Computed values

| Compound | Symmetry | Functional | Result |
|---|---|---|---|
| trigonal Cs3SnGe2Cl9 | P-3m1, no. 164 | r2SCAN+rVV10 | electric field gradient Vzz at Sn -0.165 ×10²¹ V/m²; asymmetry parameter η of the Sn EFG tensor 0.00; electric field gradient Vzz at Ge -0.033 ×10²¹ V/m²; asymmetry parameter η of the Ge EFG tensor 0.00; magnitude of the Ge quadrupole coupling constant 0.157 MHz; frequency of the uppermost Ge NQR line 0.026 MHz |
| tetragonal Sr2InTaO6 | I4/m, no. 87 | r²SCAN | electric field gradient Vzz at Sr -6.69 ×10²¹ V/m²; asymmetry parameter η of the Sr EFG tensor 0.00; magnitude of the Sr quadrupole coupling constant 49.4 MHz; frequency of the uppermost Sr NQR line 8.23 MHz; electric field gradient Vzz at In 0.30 ×10²¹ V/m²; asymmetry parameter η of the In EFG tensor 0.00 |
| hexagonal Ti6PdBi2 | P-62m, no. 189 | r²SCAN | electric field gradient Vzz at Pd 12.5 ×10²¹ V/m²; asymmetry parameter η of the Pd EFG tensor 0.06; magnitude of the Pd quadrupole coupling constant 199 MHz; frequency of the uppermost Pd NQR line 59.7 MHz; electric field gradient Vzz at Bi 14.9 ×10²¹ V/m²; asymmetry parameter η of the Bi EFG tensor 0.15 |
| orthorhombic PdGeSe | Pca2_1, no. 29 | r²SCAN | electric field gradient Vzz at Ge 8.00 ×10²¹ V/m²; asymmetry parameter η of the Ge EFG tensor 0.22; magnitude of the Ge quadrupole coupling constant 37.9 MHz; frequency of the uppermost Ge NQR line 6.29 MHz; electric field gradient Vzz at Se 4.26 ×10²¹ V/m² |
| tetragonal ScHfZr4Si4 | P4/m, no. 83 | r²SCAN | electric field gradient Vzz at Si 2.09 ×10²¹ V/m²; asymmetry parameter η of the Si EFG tensor 0.00 |
| MgTiPd2Ga2 | P-3m1 | r²SCAN | electric field gradient Vzz at Mg -1.18 ×10²¹ V/m²; asymmetry parameter η of the Mg EFG tensor 0.00; magnitude of the Mg quadrupole coupling constant 5.69 MHz; frequency of the uppermost Mg NQR line 1.71 MHz; electric field gradient Vzz at Ti -1.12 ×10²¹ V/m²; asymmetry parameter η of the Ti EFG tensor 0.00 |
| orthorhombic Mg6ZnSb | Amm2, no. 38 | r²SCAN | electric field gradient Vzz at Zn -3.32 ×10²¹ V/m²; asymmetry parameter η of the Zn EFG tensor 0.73; magnitude of the Zn quadrupole coupling constant 9.78 MHz; frequency of the uppermost Zn NQR line 2.71 MHz; electric field gradient Vzz at Sb 7.31 ×10²¹ V/m²; asymmetry parameter η of the Sb EFG tensor 0.66 |
| rhombohedral Ni2Te3 | R-3c, no. 167 | r²SCAN | electric field gradient Vzz at Ni -0.13 ×10²¹ V/m²; asymmetry parameter η of the Ni EFG tensor 0.00; magnitude of the Ni quadrupole coupling constant 0.513 MHz; frequency of the uppermost Ni NQR line 0.256 MHz; electric field gradient Vzz at Te -22.4 ×10²¹ V/m²; asymmetry parameter η of the Te EFG tensor 0.08 |
| La2OTe2 | Ibam | r2SCAN+rVV10 | electric field gradient Vzz at La 16.9 ×10²¹ V/m²; asymmetry parameter η of the La EFG tensor 0.45; magnitude of the La quadrupole coupling constant 84.3 MHz; frequency of the uppermost La NQR line 17.7 MHz; electric field gradient Vzz at O 1.01 ×10²¹ V/m²; asymmetry parameter η of the O EFG tensor 0.19 |
| hexagonal Ti3NiRhIrGa3 | P-6, no. 174 | r²SCAN | electric field gradient Vzz at Ti 2.62 ×10²¹ V/m²; asymmetry parameter η of the Ti EFG tensor 0.52; magnitude of the Ti quadrupole coupling constant 15.6 MHz; frequency of the uppermost Ti NQR line 3.26 MHz; electric field gradient Vzz at Ni 1.34 ×10²¹ V/m²; asymmetry parameter η of the Ni EFG tensor 0.00 |
| orthorhombic Sm4GaSbS9 | Aea2, no. 41 | r²SCAN | electric field gradient Vzz at Ga -1.94 ×10²¹ V/m²; asymmetry parameter η of the Ga EFG tensor 0.72; magnitude of the Ga quadrupole coupling constant 8.02 MHz; frequency of the uppermost Ga NQR line 4.35 MHz; electric field gradient Vzz at Sb -25.9 ×10²¹ V/m²; asymmetry parameter η of the Sb EFG tensor 0.67 |
| orthorhombic Ni2PtCu | Cmmm, no. 65 | r²SCAN | electric field gradient Vzz at Ni -1.41 ×10²¹ V/m²; magnitude of the Ni quadrupole coupling constant 5.53 MHz; frequency of the uppermost Ni NQR line 2.81 MHz; electric field gradient Vzz at Cu -1.85 ×10²¹ V/m²; asymmetry parameter η of the Cu EFG tensor 0.39 |
| tetragonal Y2ScIn2 | P4/mbm, no. 127 | r²SCAN | electric field gradient Vzz at Y 2.52 ×10²¹ V/m²; asymmetry parameter η of the Y EFG tensor 0.85; electric field gradient Vzz at Sc 3.03 ×10²¹ V/m²; asymmetry parameter η of the Sc EFG tensor 0.00; magnitude of the Sc quadrupole coupling constant 16.1 MHz; frequency of the uppermost Sc NQR line 3.46 MHz |
| monoclinic Cs6SI2Br2 | C2/m, no. 12 | r2SCAN+rVV10 | electric field gradient Vzz at S 0.70 ×10²¹ V/m²; asymmetry parameter η of the S EFG tensor 0.02; magnitude of the S quadrupole coupling constant 1.17 MHz; frequency of the uppermost S NQR line 0.587 MHz; electric field gradient Vzz at I 1.00 ×10²¹ V/m²; asymmetry parameter η of the I EFG tensor 0.86 |
| tetragonal YPdCuSi2 | I-4m2, no. 119 | r²SCAN | electric field gradient Vzz at Y 1.02 ×10²¹ V/m²; asymmetry parameter η of the Y EFG tensor 0.00; electric field gradient Vzz at Pd -1.43 ×10²¹ V/m²; asymmetry parameter η of the Pd EFG tensor 0.00; magnitude of the Pd quadrupole coupling constant 22.8 MHz; frequency of the uppermost Pd NQR line 6.84 MHz |
| trigonal HfAl4C4 | P-3m1, no. 164 | r²SCAN | electric field gradient Vzz at Hf 0.56 ×10²¹ V/m²; asymmetry parameter η of the Hf EFG tensor 0.00; magnitude of the Hf quadrupole coupling constant 46.0 MHz; frequency of the uppermost Hf NQR line 9.86 MHz |